Calculated properties

HSE06 predicts that the Sn-Si pair (Sn_Ga–Si_Ga) in β-Ga2O3 in #12 has a binding energy (positive if they attract) (Si_Ga(+1) + Sn_Ga(+1) → Si_Ga–Sn_Ga(+2)) of -0.30 eV.
PBE0 gives the N-N pair (N_O–N_O) in monoclinic HfO2 (remark: N_O–N_O(+6) may not be converged) a binding energy (positive if they attract) (N_O(+2) + N_O(+4) → N_O–N_O(+6)) of 1.47 eV.